Calculated properties

- MnFe₂ (#12): MEAM (force field) cell volume V (6 atoms) 72.04 Å³
- Ag₃AuGa₄Te₈ (#7): r2SCAN+rVV10 conventional cell volume 959.4 Å³, number of formula units Z 2
- B₂NAs (#187): rev-vdW-DF2 cell volume V (Z = 1) 53.47 Å³
- Ti₇C (#156): r2SCAN meta-GGA unit cell volume (Z = 1) 127.2 Å³
- YAu (#63): r2SCAN meta-GGA cell volume V 190.3 Å³, number of formula units Z 4, volume per atom 23.79 Å³
- Ca2AuZn3 (Cm): r2SCAN meta-GGA conventional cell volume (12 atoms) 251.5 Å³
- phoenicochroite (Pb₂CrO₅): DFT (PBE) cell volume V (32 atoms) 552.0 Å³
- MnRuCo₂Sn₂ (#164): DFT (PBE) cell volume V (Z = 1) 88.58 Å³